Calculated properties

BiNiO(AsO₄) (No. 2) | r²SCAN+U | upper limit of the phonon spectrum 877 cm^-1 | highest LO phonon frequency at Γ 877 cm^-1 | phonon band centre 363 cm^-1 | ΘD from the first moment of the phonon DOS 696 K | largest phonon DOS gap 156 cm^-1 | ZPE 67.5 meV atom⁻¹
Ho-Tl compound HoTl (No. 221) | r2SCAN | upper limit of the phonon spectrum 130 cm^-1 | phonon band centre 72 cm^-1 | ΘD from the first moment of the phonon DOS 139 K | largest phonon DOS gap 0 cm^-1 | ZPE 13.4 meV atom⁻¹ | constant-volume specific heat capacity at 298 K 0.134 kJ/(kg K)
Hf2ZrPd4Sb4 (I-42m) | r2SCAN | upper limit of the phonon spectrum 219 cm^-1 | highest LO phonon frequency at Γ 219 cm^-1 | phonon band centre 141 cm^-1 | ΘD from the first moment of the phonon DOS 271 K | largest phonon DOS gap 0 cm^-1 | ZPE 26.3 meV atom⁻¹
Ta6S (C2/c) | r2SCAN | upper limit of the phonon spectrum 395 cm^-1 | phonon band centre 161 cm^-1 | ΘD from the first moment of the phonon DOS 309 K | largest phonon DOS gap 47 cm^-1 | ZPE 29.9 meV atom⁻¹ | constant-volume specific heat capacity at 298 K 0.147 kJ/(kg K)
Ca2Pt3Al9 (Cmcm) | r2SCAN | upper limit of the phonon spectrum 409 cm^-1 | phonon band centre 231 cm^-1 | ΘD from the first moment of the phonon DOS 444 K | largest phonon DOS gap 0 cm^-1 | ZPE 43.0 meV atom⁻¹ | constant-volume specific heat capacity at 298 K 0.342 kJ/(kg K)
LiCa₂SiN₃ (No. 14) | r2SCAN | upper limit of the phonon spectrum 949 cm^-1 | highest LO phonon frequency at Γ 949 cm^-1 | phonon band centre 404 cm^-1 | ΘD from the first moment of the phonon DOS 775 K | largest phonon DOS gap 40 cm^-1 | ZPE 75.2 meV atom⁻¹
Na3ErCl6 (P21/c) | r²SCAN+rVV10 | upper limit of the phonon spectrum 301 cm^-1 | highest LO phonon frequency at Γ 301 cm^-1 | phonon band centre 145 cm^-1 | ΘD from the first moment of the phonon DOS 278 K | largest phonon DOS gap 7 cm^-1 | ZPE 27.0 meV atom⁻¹
hafnium germanide Hf₅Ge₄ (No. 62) | r2SCAN | upper limit of the phonon spectrum 264 cm^-1 | phonon band centre 152 cm^-1 | ΘD from the first moment of the phonon DOS 291 K | largest phonon DOS gap 15 cm^-1 | ZPE 28.3 meV atom⁻¹ | constant-volume specific heat capacity at 298 K 0.180 kJ/(kg K)
PdGaF6 (P-1) | r2SCAN | upper limit of the phonon spectrum 636 cm^-1 | highest LO phonon frequency at Γ 634 cm^-1 | phonon band centre 297 cm^-1 | ΘD from the first moment of the phonon DOS 569 K | largest phonon DOS gap 34 cm^-1 | ZPE 55.2 meV atom⁻¹
NbO2 (C2) | r2SCAN (remark: may be too low, without LO-TO splitting) | upper limit of the phonon spectrum 834 cm^-1
Mg2CrN3 (Cmc21) | r2SCAN (remark: may be too low, without LO-TO splitting) | upper limit of the phonon spectrum 905 cm^-1
erbium scandium sulfide ErScS₃ (No. 62) | r2SCAN | upper limit of the phonon spectrum 406 cm^-1 | highest LO phonon frequency at Γ 406 cm^-1 | phonon band centre 206 cm^-1 | ΘD from the first moment of the phonon DOS 394 K | largest phonon DOS gap 0 cm^-1 | ZPE 38.2 meV atom⁻¹
BTe (No. 166) | r²SCAN+rVV10 | upper limit of the phonon spectrum 1000 cm^-1 | phonon band centre 352 cm^-1 | ΘD from the first moment of the phonon DOS 675 K | largest phonon DOS gap 354 cm^-1 | ZPE 65.4 meV atom⁻¹ | constant-volume specific heat capacity at 298 K 0.275 kJ/(kg K)
Ag₂FeGeS₄ (No. 82) | r2SCAN | upper limit of the phonon spectrum 387 cm^-1 | highest LO phonon frequency at Γ 387 cm^-1 | phonon band centre 191 cm^-1 | ΘD from the first moment of the phonon DOS 366 K | largest phonon DOS gap 27 cm^-1 | ZPE 35.5 meV atom⁻¹
Ta-Zn compound Ta₆Zn₇ (No. 166) | r2SCAN | upper limit of the phonon spectrum 307 cm^-1 | phonon band centre 159 cm^-1 | ΘD from the first moment of the phonon DOS 306 K | largest phonon DOS gap 0 cm^-1 | ZPE 29.6 meV atom⁻¹ | constant-volume specific heat capacity at 298 K 0.199 kJ/(kg K)
scandium vanadium cobalt antimonide ScVCo₂Sb₂ (No. 31) | r2SCAN | upper limit of the phonon spectrum 336 cm^-1 | highest LO phonon frequency at Γ 336 cm^-1 | phonon band centre 205 cm^-1 | ΘD from the first moment of the phonon DOS 393 K | largest phonon DOS gap 0 cm^-1 | ZPE 38.1 meV atom⁻¹
Zr₃SiO₈ (No. 121) | r2SCAN | upper limit of the phonon spectrum 927 cm^-1 | highest LO phonon frequency at Γ 927 cm^-1 | phonon band centre 423 cm^-1 | ΘD from the first moment of the phonon DOS 811 K | largest phonon DOS gap 75 cm^-1 | ZPE 78.6 meV atom⁻¹
calcium nickel oxide CaNi₂O₄ (No. 13) | r²SCAN+U | upper limit of the phonon spectrum 672 cm^-1 | highest LO phonon frequency at Γ 672 cm^-1 | phonon band centre 374 cm^-1 | ΘD from the first moment of the phonon DOS 717 K | largest phonon DOS gap 0 cm^-1 | ZPE 69.5 meV atom⁻¹
Ba4Cu2O7 (P21/c) | r2SCAN | upper limit of the phonon spectrum 611 cm^-1 | highest LO phonon frequency at Γ 611 cm^-1 | phonon band centre 259 cm^-1 | ΘD from the first moment of the phonon DOS 497 K | largest phonon DOS gap 15 cm^-1 | ZPE 48.2 meV atom⁻¹
MgB2C2 (Pnnm) | r2SCAN | upper limit of the phonon spectrum 1275 cm^-1 | highest LO phonon frequency at Γ 1275 cm^-1 | phonon band centre 664 cm^-1 | ΘD from the first moment of the phonon DOS 1274 K | largest phonon DOS gap 0 cm^-1 | ZPE 123.5 meV atom⁻¹
I-copper tungsten selenide | r²SCAN+rVV10 | upper limit of the phonon spectrum 308 cm^-1 | highest LO phonon frequency at Γ 308 cm^-1 | phonon band centre 160 cm^-1 | ΘD from the first moment of the phonon DOS 308 K | largest phonon DOS gap 59 cm^-1 | ZPE 29.8 meV atom⁻¹
barium iron rhodium oxide BaFeRhO₆ (No. 149) | r²SCAN+U | upper limit of the phonon spectrum 660 cm^-1 | phonon band centre 353 cm^-1 | ΘD from the first moment of the phonon DOS 678 K | largest phonon DOS gap 56 cm^-1 | ZPE 65.7 meV atom⁻¹ | constant-volume specific heat capacity at 298 K 0.437 kJ/(kg K)
X2-yttrium monosilicate | r2SCAN | upper limit of the phonon spectrum 1049 cm^-1 | highest LO phonon frequency at Γ 1049 cm^-1 | phonon band centre 410 cm^-1 | ΘD from the first moment of the phonon DOS 787 K | largest phonon DOS gap 241 cm^-1 | ZPE 76.3 meV atom⁻¹
CsBrF (I4/mmm) | r²SCAN+rVV10 | upper limit of the phonon spectrum 304 cm^-1 | highest LO phonon frequency at Γ 287 cm^-1 | phonon band centre 115 cm^-1 | ΘD from the first moment of the phonon DOS 221 K | largest phonon DOS gap 26 cm^-1 | ZPE 21.5 meV atom⁻¹
FeSO₄ (ferrous sulphate) (No. 62) | r²SCAN+U | upper limit of the phonon spectrum 1229 cm^-1 | highest LO phonon frequency at Γ 1229 cm^-1 | phonon band centre 492 cm^-1 | ΘD from the first moment of the phonon DOS 943 K | largest phonon DOS gap 288 cm^-1 | ZPE 91.4 meV atom⁻¹
strontium palladium platinum oxide Sr₂PdPtO₆ (No. 148) | r2SCAN | upper limit of the phonon spectrum 616 cm^-1 | phonon band centre 294 cm^-1 | ΘD from the first moment of the phonon DOS 563 K | largest phonon DOS gap 95 cm^-1 | ZPE 54.6 meV atom⁻¹ | constant-volume specific heat capacity at 298 K 0.356 kJ/(kg K)
La₂GeO₄(CO₃) (No. 2) | r2SCAN | upper limit of the phonon spectrum 1517 cm^-1 | highest LO phonon frequency at Γ 1517 cm^-1 | phonon band centre 432 cm^-1 | ΘD from the first moment of the phonon DOS 828 K | largest phonon DOS gap 279 cm^-1 | ZPE 80.3 meV atom⁻¹
Cu3TaTeSe3 (R3m) | r2SCAN | upper limit of the phonon spectrum 282 cm^-1 | highest LO phonon frequency at Γ 282 cm^-1 | phonon band centre 146 cm^-1 | ΘD from the first moment of the phonon DOS 279 K | largest phonon DOS gap 40 cm^-1 | ZPE 27.1 meV atom⁻¹
barium magnesium silicide BaMg₄Si₃ (No. 123) | r2SCAN (remark: may be too low, without LO-TO splitting) | upper limit of the phonon spectrum 390 cm^-1
francium niobium vanadium oxide FrNbV₂O₈ (No. 164) | r²SCAN+U | upper limit of the phonon spectrum 1029 cm^-1 | phonon band centre 363 cm^-1 | ΘD from the first moment of the phonon DOS 696 K | largest phonon DOS gap 195 cm^-1 | ZPE 67.5 meV atom⁻¹ | constant-volume specific heat capacity at 298 K 0.415 kJ/(kg K)